First-principles data

formula  symmetry  theory  remark  result
rhombohedral InZn3AuPd3  R3m  r2SCAN  -  unit cell volume (hexagonal axes, Z = 3) 365.8 Å³; volume per atom 15.24 Å³
tetragonal Ga8AuMg2  P4/mmm  r2SCAN  -  unit cell volume 200.3 Å³; number of atoms in the cell 11
rhombohedral SnRbAs  R3m  r2SCAN  -  unit cell volume (hexagonal axes) 305.4 Å³; number of atoms in the cell 9
tetragonal HfSiO4 (hafnium(IV) silicate)  P-4m2  SevenNet-l3i5 (machine-learned potential)  -  unit cell volume (Z = 1) 61.90 Å³
orthorhombic SnGePCl  Pmn2_1  rev-vdW-DF2  -  unit cell volume (Z = 2) 198.3 Å³; volume per atom 24.79 Å³
ZnSe (zinc monoselenide)  -  PBEsol  -  unit cell volume (8 atoms) 179.2 Å³; volume per atom 22.40 Å³
trigonal TiZrBa2Se6  P-3m1  PET-OMAD-S (machine-learned potential)  -  unit cell volume 260.9 Å³; number of formula units Z 1
KLiSmTaO5  P4/nmm  r2SCAN  -  unit cell volume 244.8 Å³; number of atoms in the cell 18; volume per atom 13.60 Å³
tetragonal Sn3Ni4CoY2  P-4m2  r2SCAN  -  unit cell volume (10 atoms) 180.8 Å³; volume per atom 18.08 Å³
rhombohedral MgHfO3 (magnesium hafnate)  R-3  MACE-MPA-0 (machine-learned potential)  -  unit cell volume (hexagonal axes, 30 atoms) 354.3 Å³; volume per atom 11.81 Å³
MoAg7  I4/mmm  r2SCAN  not the ground state  unit cell volume 282.7 Å³; number of atoms in the cell 16
MgSnHg2S4  Cm  SevenNet-l3i5 (machine-learned potential)  -  unit cell volume (Z = 2) 390.8 Å³
trigonal InYN2  P3m1  RPBE  -  unit cell volume 69.84 Å³; number of formula units Z 1
Ga2AlAs3  P3m1  r2SCAN  -  unit cell volume (6 atoms) 136.7 Å³
rhombohedral MnNa2TeO6  R3  r2SCAN  -  unit cell volume (hexagonal axes, 30 atoms) 358.2 Å³
monoclinic Zn3Cu2Sr4  C2/m  r2SCAN  -  unit cell volume (18 atoms) 491.0 Å³
Li2PdGe  F-43m  r2SCAN  -  unit cell volume 218.6 Å³; number of formula units Z 4
rhombohedral Pb2STe  R3m  SevenNet-l3i5 (machine-learned potential)  -  unit cell volume (hexagonal axes) 493.7 Å³; number of formula units Z 3; volume per atom 41.14 Å³
orthorhombic Th5La5Sr2O18I3  Cmcm  r2SCAN  -  unit cell volume 2761 Å³; number of formula units Z 4
triclinic Na2Be4B4O11  P1  rVV10  -  unit cell volume 1640 Å³; number of atoms in the cell 168
monoclinic CoAsO4  C2/m  HSE06+D3(BJ)  -  unit cell volume (12 atoms) 120.9 Å³
tetragonal ZnAg4Pd2  I4/mmm  r2SCAN  -  unit cell volume 223.7 Å³; number of formula units Z 2
ZnGaF5  Immm  PET-MAD-S 1.6+D3(BJ) (machine-learned potential)  -  unit cell volume 172.5 Å³; number of formula units Z 2
tetragonal Cu7O3  P4/mmm  r2SCAN  -  unit cell volume (10 atoms) 137.1 Å³; volume per atom 13.71 Å³